Calculated properties

compound & symmetry & theory & result \\
\hline
Nb3Sb & Pm-3n & PW91 & unit-cell volume (Z = 2) 147.7 Å³ \\
Rb3CoH6 & Fm-3m & r²SCAN & unit-cell volume (Z = 4) 613.7 Å³; volume per atom 15.34 Å³ \\